1. ordered Hg<sub>0.5</sub>Cd<sub>0.5</sub>P<sub>2</sub> (Pc, no. 7), carriers: holes, per-atom: 0.1: r²SCAN superconducting temperature with 0.1 holes per atom in r2SCAN 16.5 K, superconducting temperature by anisotropic theory with 0.1 holes per atom in r2SCAN 17.4 K, electron-phonon coupling λ with 0.1 holes per atom in r2SCAN 1.41, logarithmic mean energy of the phonons that couple with 0.1 holes per atom in r2SCAN 11.7 meV
2. SnIn<sub>3</sub>Zn<sub>4</sub>Sr<sub>2</sub> (P-4m2, no. 115), Mössbauer signal from 119Sn nuclei: r²SCAN isomer shift against CaSnO3 or SnO2 (Sn) 2.13 mm/s, quadrupole splitting (Sn) 1.04 mm/s, field gradient Vzz (Sn) -12.6 ×10²¹ V/m², field gradient's asymmetry (Sn) 0.00
3. AuCs<sub>2</sub>Cl (Cmcm, no. 63): r²SCAN+rVV10 shifted to the HSE06 gap refractive index at 589 nm (along a) 2.13, refractive index at 589 nm (along b) 2.43, refractive index at 589 nm (along c) 2.49
4. GaRbBr<sub>6</sub> (P1, no. 1): PBEsol volume 38 Å³ per atom
5. trigonal In$_{2}$GaAlP$_{4}$ (P3m1): BEEF-vdW energy of formation -0.3 eV per atom
6. ordered W<sub>0.5</sub>Mo<sub>0.5</sub>O<sub>3</sub> (Amm2, no. 38): r²SCAN (remark: signs depend on the cell's orientation) second-harmonic coefficient (d31) -1.18 pm/V, second-harmonic coefficient (d32) 0.30 pm/V, second-harmonic coefficient (d33) 0.01 pm/V
7. B6Sb (R-3m): r²SCAN hole mass (in the ab plane) 0.41 m_e, hole mass (along c) 1.9 m_e
8. Zn<sub>4</sub>Ag<sub>2</sub>Sr<sub>3</sub> (C2/m, no. 12): r²SCAN reflectance (450 nm) 68 %, reflectance (550 nm) 67 %, reflectance (633 nm) 67 %, reflectance (650 nm) 67 %
9. Be2SnSiAs4 (I-4), Al on Sn's site, in the growth that favours it most: r²SCAN with HSE06 band edges formation energy with Fermi level in mid gap -0.15 eV
10. Tl<sub>3</sub>Ho<sub>5</sub> (I4/mcm, no. 140): r²SCAN states at the Fermi level 0.48 per eV per atom
11. AlN (F-43m): revPBE calculated band gap 3.3 eV [experiment: band gap = 5.34 eV (zincblende)]
12. Hf<sub>3</sub>CN<sub>2</sub>(011) surface (Immm, no. 71), terminated by half a plane of Hf, with N, Hf and C beneath: r²SCAN surface energy 2.7 J/m²
13. Cd<sub>3</sub>Pt<sub>5</sub> (I4/mmm, no. 139): r²SCAN bulk modulus 181 GPa
14. BiY<sub>3</sub>O<sub>7</sub> (P-1, no. 2), yttrium-on-bismuth antisite defect (Y<sub>Bi</sub>), site multiplicity 1, Wyckoff letter b, coordinates 0, 0, 0.5: r²SCAN with HSE06 band edges (remark: further charges may be stable) zero phonon line (electron capture at charge -1) 1.98 eV, relaxation energy (electron capture at charge -1) 1.22 eV, mean phonon energy (electron capture at charge -1) 44 meV, lower bound on the Huang Rhys factor (electron capture at charge -1) 27.9, classical barrier to nonradiative capture (electron capture at charge -1) 0.12 eV, emission peak if radiative (electron capture at charge -1) 0.75 eV
15. W<sub>2</sub>FeNaO<sub>8</sub> (P2/c, no. 13): r²SCAN+U shear modulus 50.3 GPa, Young's modulus 129 GPa, Poisson ratio 0.28, density 6.76 g/cm³, hydrostatic bulk modulus 97.1 GPa, universal anisotropy index 0.75
16. In<sub>4</sub>SrSe<sub>7</sub> (Pmn2<sub>1</sub>, no. 31): r²SCAN+rVV10 field gradient Vzz (Sr) -4.00 ×10²¹ V/m², field gradient's asymmetry (Sr) 0.36, quadrupole coupling size (Sr) 29.5 MHz, highest NQR line (Sr) 4.87 MHz